First-principles data

r2SCAN with HSE06 band edges run on CuAu-ordered In0.5Ga0.5P, V_In defect finished: ZPL position for electron capture by a center of charge -1 = 1.01 eV, relaxation energy for electron capture in charge state -1 = 0.20 eV, avg. phonon energy (e⁻ capture at q = -1) = 21 meV, free-to-bound emission peak (radiative electron capture, initial q = -1) = 0.81 eV
r2SCAN+rVV10 with HSE06 band edges run on CH10AlFN2O6P2 (Cmcm), S on F's site finished: ZPL position for electron capture by a center of charge 0 = 3.69 eV